According to PBEsol, NaLiZn2I6 (space group Cm) has an average volume per atom of 34.0 Å³/atom.

According to PBEsol, Pd₃Cu₂Ge (space group Cmmm) (-1% uniaxial strain along [010]) (remark: without LO-TO splitting) has a highest-frequency Γ mode without LO–TO splitting of 228 cm^-1.

According to Boltzmann equation in r²SCAN, with Si's mass set to 72.6, orthorhombic Bi₂SiO₅ (space group Cmc2₁) (temperature: 300, mass of: Si, mass: 72.6) has a r2SCAN Boltzmann-transport lattice thermal conductivity κ_lat at 300 K, averaged over x, y and z, with the mass of one element artificially changed of 1.86 W/m·K, a lattice thermal conductivity along the most conductive direction at 300 K (BTE, r2SCAN, atomic mass of one element changed) of 2.84 W/m·K, a κ_lat along the lowest-conductivity axis (T = 300 K, BTE, r²SCAN, mass of one atomic species changed) of 1.13 W/m·K, a κ_L,max/κ_L,min at 300 K (r²SCAN, BTE, mass of one element modified) of 2.51, an orientationally averaged lattice thermal conductivity κ_l at 300 K with monoisotopic elements and mass substitution on one species (Peierls–Boltzmann equation, r2SCAN) of 1.86 W/m·K and a r²SCAN BTE mode-averaged phonon linewidth normalized by frequency at 300 K with mass substitution on one element of 4.15 %.

According to PBEsol, MnAl₂O₄ spinel has an average volume per atom of 9.8 Å³/atom.